DFT results

Q: What does r²SCAN+rVV10 give for C5H8N6OS2 [P-1]?
A: The mean C Bader volume is 7.4 Å3, the mean H Bader volume is 4.5 Å3, the mean O Bader volume is 15.8 Å3, the mean N Bader volume is 14.1 Å3 and the mean S Bader volume is 26.5 Å3.

Task: estimate the rMGGAC result for ordered Ta0.125Nb0.875 [P4/mmm, no. 123].
Answer: N(E) within ~0.2 eV of E_F 1.440 states/eV per atom

Q: What does HSE06+BSE give for LuScCu2O2Se2 [P4mm] (at 20 GPa)?
A: The real part of the complex refractive index at 589 nm with excitonic effects is 3.006.

Task: estimate the PET-OMat-S (machine-learned potential) result for AgCuMo6 [Pm-3, no. 200].
Answer: frequency of the lowest Γ-point optical mode (negative values denote imaginary frequencies) 51.58 cm-1

Task: estimate the DFT-r2SCAN result for Ga2Pt2ScBa [P-3m1, no. 164].
Answer: calculated band gap including spin-orbit coupling 0.00 eV

Task: estimate the r²SCAN+SOC result for KVO2(IO3)2·H2O [P212121, no. 19].
Answer: energy separation of the spin-split valence bands 5 meV, valence-band spin-splitting strength α_v 0.08 eV Å and spin-orbit-induced spin splitting in the conduction band 9 meV

Task: estimate the DFT-r2SCAN result for Cr2S3 [P-3].
Answer: valence-band effective DOS at room temperature 2.1e+20 per cm³, ΔE to next VB (same spin) 0.00 eV and splitting between the highest spin-up and highest spin-down valence states 0.05 eV

Q: What does DFT-r2SCAN give for Ni8SnP24 [Pm-3]?
A: The net magnetization is 0.00 μ_B/atom.

Q: What does DFT-HSE06 give for SrCO3 [R3m, no. 160] (-2.25% biaxial strain in the (11-20) plane)?
A: The calculated direct band gap is 6.579 eV, the strain-induced change in total energy is 5.476 meV atom⁻¹ and the avg. in-plane stress (+ = tension) is -2.708 GPa.

Task: estimate the r²SCAN+rVV10 result for a R-3c Al2O3(0001)/P4/mmm TiAl(101) stack (remark: this method missed its lab check).
Answer: clamped-ion relative permittivity of the film in the thickness direction 3.09

Q: What does r²SCAN+rVV10 give for BaSnP [P4/nmm]?
A: The EFG tensor eigenvalue V_zz for Ba is 10.7 ×10²¹ V/m², the Ba quadrupolar asymmetry parameter η_Q is 0.00, the absolute value of eQV_zz/h at the barium nucleus is 61.2 MHz, the highest Ba NQR frequency is 30.6 MHz, the EFG tensor eigenvalue V_zz for Sn is -24.6 ×10²¹ V/m² and the Sn quadrupolar asymmetry parameter η_Q is 0.00.

Task: estimate the DFT-HSE06 result for Ga3CuY2 [Cm, no. 8].
Answer: N(E) within ~0.2 eV of E_F 0.515 states/eV per atom

Q: What does DFT-PBEsol give for TeSe3O12 [P2] (+4.5% shear strain between [001] and [010])?
A: The calculated direct band gap is 1.018 eV.

Task: estimate the EAM (force field) result for Pt3CuNiAl3 [I4mm] (remark: doubtful: it relaxed to a cell whose proportions differ from the given one's by over 8%).
Answer: mean atomic volume 14.3 Å³/atom

Task: estimate the DFT-r2SCAN result for ordered RuSb1.5P0.5 [Pm, no. 6].
Answer: elastic tensor component C11 259 GPa, elastic tensor component C12 87.7 GPa, elastic tensor component C13 94.0 GPa, elastic tensor component C22 228 GPa, elastic tensor component C23 39.3 GPa and elastic tensor component C33 312 GPa

Q: What does r²SCAN+SOC give for Mo2Fe3B2 [Cmmm]?
A: The Mo orbital moment for magnetization along the c axis is -0.002 Bohr magnetons.